First-principles data

| Formula | Space group | Functional | Remark | Result |
|---|---|---|---|---|
| BiZn2Mn2GaTe4 | Pmn21 | r2SCAN+rVV10 | - | cell volume 597.8 Å³; number of formula units Z 2 |
| SnGeO4 | I-4m2, tetragonal | MACE-MPA-0 (machine-learned potential) | - | cell volume 151.4 Å³; number of atoms in the cell 12 |
| BaSrSnTiO6 | Pmmm, orthorhombic | WC | - | cell volume (Z = 1) 131.1 Å³; volume per atom 13.11 Å³ |
| LiAgBa2Te2F2 | P-4m2 | DFT-PBEsol | - | cell volume 190.5 Å³; number of formula units Z 1 |
| HfTeS4 | C2/m, monoclinic | r2SCAN+D3(BJ)+SOC | - | cell volume 282.8 Å³; number of atoms in the cell 12 |
| D022 TaAl3 | - | DFT-HSE06 | - | cell volume (8 atoms) 125.4 Å³ |
| Ag4SSe | Amm2, orthorhombic | DFT-r2SCAN | doubtful: it relaxed to a cell whose proportions differ from the given one's by over 8% | cell volume 258.3 Å³; number of formula units Z 2 |
| Fe9MnPtPd | Pm | DFT-PBEsol | - | cell volume (Z = 1) 143.0 Å³ |
| V2TaC2 | C2/c | BEEF-vdW | - | cell volume (Z = 4) 225.1 Å³ |
| RuPdAlGa | Pmmm | DFT-PBEsol | - | cell volume (Z = 1) 54.23 Å³ |
| Hg4SSeTe2 | P-42m, tetragonal | Stillinger-Weber (force field) | - | cell volume 239.7 Å³; number of formula units Z 1; volume per atom 29.97 Å³ |
| PbAs2CSe5 | P3m1, trigonal | rev-vdW-DF2 | - | cell volume 197.5 Å³; number of formula units Z 1; volume per atom 21.94 Å³ |
| In2GaAl2N5 | F222, orthorhombic | DFT-HSE06 | - | cell volume 498.0 Å³; number of formula units Z 4 |
| CrH3 | Pm-3m, cubic | r2SCAN-L | - | cell volume 20.86 Å³; number of formula units Z 1; volume per atom 5.214 Å³ |
| NaTl2AlF6 | Fm-3m, cubic | DFT-HSE06 | - | cell volume 596.1 Å³; number of formula units Z 4 |
| Sc2Ni3Rh3B4 | Cmmm, orthorhombic | optB88-vdW | - | cell volume (24 atoms) 281.6 Å³; volume per atom 11.73 Å³ |
| Ag2GaBSe4 | I-4, tetragonal | DFT-HSE06 | - | cell volume 353.0 Å³; number of formula units Z 2 |
| TaVO4 | Pmm2 | r2SCAN+U | - | cell volume 800.6 Å³; number of formula units Z 12 |
| Ag4PaF10 | I4/m | DFT-r2SCAN | - | cell volume 439.5 Å³; number of atoms in the cell 30; volume per atom 14.65 Å³ |
| NbRu2Mn | Fm-3m, cubic | PET-OMat-S (machine-learned potential) | - | cell volume 240.0 Å³; number of formula units Z 4 |
| Sn4As | I4/mmm, tetragonal | PBE+rVV10L | - | cell volume 254.6 Å³; number of formula units Z 2; volume per atom 25.46 Å³ |
| Ca2SnTeO6 | C2/m, monoclinic | SevenNet-l3i5 (machine-learned potential) | - | cell volume (20 atoms) 274.6 Å³; volume per atom 13.73 Å³ |
| Ti2V4CoGa3 | R3m, rhombohedral | DFT-r2SCAN | - | cell volume (hexagonal axes) 425.1 Å³; number of atoms in the cell 30 |
| Ba | Im-3m | DFT (LDA) | - | cell volume (2 atoms) 99.44 Å³ |